{"formula": "RhPdTeO6", "sg": "P-31c", "xc": "r2SCAN", "theoretical energy gap including spin-orbit interaction [eV]": 0.00}
{"formula": "AuCaSb", "sg": "R3m", "xc": "HSE06", "theoretical energy gap including spin-orbit interaction [eV]": 0.00}
{"formula": "Pt9Zr2Hf", "sg": "P4/mmm", "xc": "r2SCAN", "theoretical energy gap including spin-orbit interaction [eV]": 0.00}
{"formula": "CuPt2Ca2", "sg": "Immm", "xc": "r2SCAN", "theoretical energy gap including spin-orbit interaction [eV]": 0.00}
{"formula": "AuRuSr2N", "sg": "P4/mmm", "xc": "HSE06", "theoretical energy gap including spin-orbit interaction [eV]": 0.00}
{"formula": "NbTaZr2Ac2O12", "sg": "P2", "xc": "PBE0", "theoretical energy gap including spin-orbit interaction [eV]": 5.94, "density [g/cc]": 6.76, "signed distance to the hull of all other phases (positive above) [meV atom⁻¹]": 43}
{"formula": "Zn3AuAg4Sr2", "sg": "P-4m2", "xc": "r2SCAN", "theoretical energy gap including spin-orbit interaction [eV]": 0.00}
{"formula": "Cu2ZnSiSe2.5S1.5", "sg": "Pmn21", "case": "random alloy", "xc": "HSE06", "theoretical energy gap including spin-orbit interaction [eV]": 1.97, "theoretical bowing parameter b of the energy gap [eV]": 0.29}
{"formula": "Ca2Ag3AuAl4", "sg": "P-4m2", "xc": "r2SCAN", "theoretical energy gap including spin-orbit interaction [eV]": 0.00}
{"formula": "CoMoTaTi", "sg": "P4mm", "xc": "r2SCAN", "theoretical energy gap including spin-orbit interaction [eV]": 0.00}
{"formula": "Hf4NiPt3", "sg": "Pm", "xc": "r2SCAN", "theoretical energy gap including spin-orbit interaction [eV]": 0.00}
{"formula": "CaIn2SnBi2", "sg": "Pmc21", "xc": "HSE06", "theoretical energy gap including spin-orbit interaction [eV]": 0.00}
{"formula": "WSb2S", "sg": "C2/m", "xc": "HSE06", "theoretical energy gap including spin-orbit interaction [eV]": 0.00}
{"formula": "La4Pd2Sn5", "sg": "C2/m", "xc": "r2SCAN", "theoretical energy gap including spin-orbit interaction [eV]": 0.00}
{"formula": "PtMg2Ca", "sg": "Cmcm", "xc": "r2SCAN", "theoretical energy gap including spin-orbit interaction [eV]": 0.00}
{"formula": "Ag3Ge4Te8", "sg": "C2/m", "xc": "r²SCAN+rVV10", "theoretical energy gap including spin-orbit interaction [eV]": 0.00}
{"formula": "AmCu3S3", "sg": "P-31m", "xc": "r2SCAN", "theoretical energy gap including spin-orbit interaction [eV]": 0.00}
{"formula": "Zn2PtZr", "sg": "Cmcm", "xc": "r2SCAN", "theoretical energy gap including spin-orbit interaction [eV]": 0.00}
{"formula": "Ga16Mg7CaTe16Se16", "sg": "C2", "xc": "HSEsol", "theoretical energy gap including spin-orbit interaction [eV]": 2.24, "density [g/cc]": 4.83, "signed distance to the hull of all other phases (positive above) [meV atom⁻¹]": 43}
{"formula": "Sn3Ru4Hf", "sg": "I4/mmm", "xc": "HSE06", "theoretical energy gap including spin-orbit interaction [eV]": 0.00}
{"formula": "Au3Pt2Sc3", "sg": "P-62m", "xc": "r2SCAN", "theoretical energy gap including spin-orbit interaction [eV]": 0.00}
{"formula": "TixHf1−xO2 (x = 0.875)", "sg": "Pbca", "case": "random alloy", "xc": "HSE06", "theoretical energy gap including spin-orbit interaction [eV]": 3.98, "theoretical bowing parameter b of the energy gap [eV]": 1.45}
{"formula": "Ca2PdPt4Ga3", "sg": "P-4m2", "xc": "r2SCAN", "theoretical energy gap including spin-orbit interaction [eV]": 0.00}
{"formula": "Ca3B2N4", "sg": "Pnnm", "xc": "HSE06", "theoretical energy gap including spin-orbit interaction [eV]": 3.57}